Simulation summary

| Formula | Space group | System | Method | Ead of H₂O on a metal(loid) cation [eV] | Ead of CO on a metal(loid) cation [eV] | CO adsorption energy minus H₂O adsorption energy on a metal/metalloid cation [eV] |
|---|---|---|---|---|---|---|
| rhombohedral Hf₃La₄O₁₂ | R-3, rhombohedral | (0001) face | r2SCAN | -0.93 | -0.33 | 0.61 |